Calculated properties

CsRbPdC2 (space group P3m1) / DFT (PBEsol) / bulk modulus: 34 GPa
chalcopyrite copper gallium diselenide / DFT (PBEsol) / bulk modulus: 71 GPa; vs expt.: bulk modulus = 71 GPa (chalcopyrite)